Simulation summary

Compound & Space group & Method & Remark & Result \\
\hline
hexagonal dipotassium disulfide (KS) & P$\bar{6}$m2 & DFT-HSE06 & - & unit cell volume (4 atoms) 124.8 Å³ \\
zinc-blende cadmium sulfide & - & DFT (LDA) & - & conventional cell volume 192.4 Å³; number of atoms in the cell 8 \\
rhombohedral Mg$_2$HfAu$_2$Ga$_2$ & R$\bar{3}$m & PET-OMat-S (machine-learned potential) & - & unit cell volume (hexagonal axes, 21 atoms) 398.9 Å³ \\
hexagonal TaGaP & P$\bar{6}$2m & MACE-MPA-0 (machine-learned potential) & - & volume of the conventional unit cell (Z = 3) 142.4 Å³ \\
monoclinic Pb$_2$(C$_2$O$_4$)Cl$_2$ & C2/m & DFT-HSE06 & - & conventional cell volume (20 atoms) 346.2 Å³; volume per atom 17.31 Å³ \\
orthorhombic SiHfSe$_4$ & Cmmm & DFT-PBE & - & unit-cell volume 286.2 Å³; number of atoms in the cell 12; volume per atom 23.85 Å³ \\
trigonal Ba$_2$SrZr$_3$O$_9$ & P$\bar{3}$m1 & DFT-PBE & - & cell volume (15 atoms) 224.8 Å³ \\
YbTe & Fm-3m & DFT-PBE & - & volume of the unit cell (8 atoms) 250.2 Å³; volume per atom 31.27 Å³ \\
Mn7Al2 & P-3m1 & DFT-PBEsol & doubtful & volume of the unit cell 100.3 Å³; number of atoms in the cell 9 \\
CdI2-type cobalt(II) bromide & - & rev-vdW-DF2 & - & unit cell volume (Z = 1) 71.19 Å³; volume per atom 23.73 Å³ \\
monoclinic Cu$_4$Sb$_4$Se$_3$STe$_4$ & Pm & MACE-MPA-0+D3(BJ) (machine-learned potential) & - & unit-cell volume 392.2 Å³; number of formula units Z 1 \\
monoclinic C4H5AgN2 & P21/c, #14 & r2SCAN+rVV10 & - & cell volume V (48 atoms) 467.0 Å³ \\
KMgN3O6 & R3 & DFT-PBEsol & - & cell volume (hexagonal axes) 399.2 Å³; number of formula units Z 3 \\
orthorhombic LaTiMnB$_2$ & F222 & MACE-MPA-0 (machine-learned potential) & - & unit cell volume 294.5 Å³; number of formula units Z 4; volume per atom 14.72 Å³ \\
orthorhombic Bi(HSeO$_3$)(SeO$_3$) & Cmc2$_1$ & r2SCAN+D4 & - & volume of the unit cell (40 atoms) 668.0 Å³ \\
rhombohedral CdZnO$_2$ & R3m & DFT-r2SCAN & - & unit cell volume (hexagonal axes, 12 atoms) 168.3 Å³ \\
OsRuP4 & P2/m & SevenNet-0 (machine-learned potential) & - & volume of the conventional unit cell 88.96 Å³; number of formula units Z 1 \\
tetragonal Zn$_5$GaSn & P4/mmm & DFT (LDA) & - & volume of the unit cell (7 atoms) 118.1 Å³; volume per atom 16.88 Å³ \\
AgCdN & P63/mmc & DFT-PBEsol & - & volume of the conventional unit cell (Z = 2) 91.26 Å³; volume per atom 15.21 Å³ \\
trigonal Mg$_2$AsI & P3m1 & DFT-PBEsol & - & unit cell volume (Z = 1) 105.5 Å³ \\
AlBrI2 & P-1 & r2SCAN+D3(BJ) & - & cell volume V (8 atoms) 315.4 Å³; volume per atom 39.42 Å³ \\
rhombohedral InGaS$_2$ & R3m & DFT (LDA) & - & cell volume (hexagonal axes, 24 atoms) 544.4 Å³ \\
orthorhombic TiGeSi & Fdd2 & DFT-PBEsol & - & unit-cell volume 351.2 Å³; number of formula units Z 8 \\
tetragonal RbAg$_2$H$_2$F & I4/mmm & SevenNet-l3i5 (machine-learned potential) & - & unit cell volume (12 atoms) 191.0 Å³ \\
tetragonal Rb$_2$BrF & P4/mmm & DFT-PBEsol & - & unit cell volume (Z = 1) 133.1 Å³; volume per atom 33.27 Å³ \\
Ag2CdSnSe4 & I-4 & PET-OMat-S (machine-learned potential) & - & conventional cell volume (Z = 2) 463.7 Å³; volume per atom 28.98 Å³ \\
cubic tellurium (Te) & Pm$\bar{3}$m & DFT-PBE & - & cell volume V 32.80 Å³; number of atoms in the cell 1 \\
rock-salt cesium fluoride & Fm$\bar{3}$m & optB86b-vdW & - & volume of the conventional unit cell (8 atoms) 214.6 Å³ \\
Cd2Hg3Se2S3 & Cm & Stillinger-Weber (force field) & - & conventional cell volume 522.8 Å³; number of atoms in the cell 20 \\
hexagonal Mn$_6$Si$_2$B & P$\bar{6}$2m & DFT-r2SCAN & - & volume of the unit cell 107.5 Å³; number of atoms in the cell 9 \\
triclinic La$_7$Ta$_8$SbO$_8$N$_{16}$ & P1 & DFT-HSE06 & - & conventional cell volume 529.6 Å³; number of formula units Z 1 \\
rhombohedral Gd$_2$N & R$\bar{3}$m & DFT-HSE06 & - & volume of the conventional unit cell (hexagonal axes, Z = 3) 199.3 Å³ \\